Simulation summary

r²SCAN+rVV10 with HSE06 band edges run on Cu₂WS₄(001) on a Ge(100) substrate finished: VBO (film relative to the substrate) = -1.23 eV, CBO (film relative to the substrate) = 0.40 eV
r²SCAN+rVV10 with HSE06 band edges run on K₂MgH₄(001) on a cubic ZnS(110) substrate finished: VBO (film relative to the substrate) = 0.248 eV, CBO (film relative to the substrate) = 1.45 eV
HSE run on I-42d ZnSiAs2(110) on P-4m2 InGaP2(100) [zincblende (110)] (remark: not checked against measurements) finished: VBO (film relative to the substrate) = 0.24 eV, CBO (film relative to the substrate) = 0.14 eV
r²SCAN+rVV10 with HSE06 band edges run on BaF₂(110) on a cubic HfO₂(110) substrate finished: VBO (film relative to the substrate) = -3.84 eV, CBO (film relative to the substrate) = -0.43 eV
r²SCAN+rVV10 run on cubic CuI(100) on an InP(100) substrate, fit 2 (remark: not checked against measurements) finished: VBO (film relative to the substrate) = 1.20 eV, CBO (film relative to the substrate) = 1.68 eV
r²SCAN+rVV10 with HSE06 band edges run on CdZnTe₂(001) [zincblende (100)] on a BaO(100) substrate finished: VBO (film relative to the substrate) = 1.43 eV, CBO (film relative to the substrate) = -0.26 eV
r²SCAN+rVV10 with HSE06 band edges run on BaF₂(111) on a Sb₂Te₃(0001) substrate finished: VBO (film relative to the substrate) = -4.24 eV, CBO (film relative to the substrate) = 4.38 eV
r²SCAN+rVV10 with HSE06 band edges run on CaI₂(0001) on a Bi₂Te₃(0001) substrate finished: VBO (film relative to the substrate) = -1.50 eV, CBO (film relative to the substrate) = 2.52 eV
r²SCAN+rVV10 with HSE06 band edges run on trigonal SiO₂(101̄0) on a Sr₃BiN(110) substrate finished: VBO (film relative to the substrate) = -4.83 eV, CBO (film relative to the substrate) = 2.31 eV
r²SCAN+rVV10 with HSE06 band edges run on ZnGeP₂(110) on a rhombohedral LaAlO₃(112̄0) substrate finished: VBO (film relative to the substrate) = 3.47 eV, CBO (film relative to the substrate) = 0.0894 eV
r²SCAN+rVV10 with HSE06 band edges run on ZnAs₂(100) on an As₂Te₃(001) substrate finished: VBO (film relative to the substrate) = 0.0821 eV, CBO (film relative to the substrate) = 0.297 eV
r²SCAN+rVV10 with HSE06 band edges run on AgInSe₂(103) on a BaO(100) substrate finished: VBO (film relative to the substrate) = 0.299 eV, CBO (film relative to the substrate) = -2.04 eV
r²SCAN+rVV10 with HSE06 band edges run on Ge₂Sb₂Te₅(0001) on a ZrS₃(001) substrate finished: VBO (film relative to the substrate) = 1.74 eV, CBO (film relative to the substrate) = 0.11 eV
r²SCAN+rVV10 with HSE06 band edges run on KBr(100) on a ZrSiO₄(110) substrate finished: VBO (film relative to the substrate) = 1.58 eV, CBO (film relative to the substrate) = 0.61 eV
r²SCAN+rVV10 with HSE06 band edges run on KCl(100) on a LaAsTe(101) substrate finished: VBO (film relative to the substrate) = -3.74 eV, CBO (film relative to the substrate) = 2.40 eV
r²SCAN+rVV10 with HSE06 band edges run on I4/mmm Pr2O2Te(101) on P21/m HfSe3(101) (remark: 4f levels left out) finished: VBO (film relative to the substrate) = -0.10 eV, CBO (film relative to the substrate) = 1.32 eV